Q: What does PET-OMAD, anharmonic (SCPH), at 300 K (on a structure that the potential relaxed and DFT didn't) give for CoBe2 (I4/mmm) (temperature: 300)?
A: The SCPH atomic volume at 300 K using a machine learning interatomic potential is 8.39 Å^3/atom and the SCPH vibrational entropy S_vib at 300 K (MLIP) is 45.6 J/(mol K).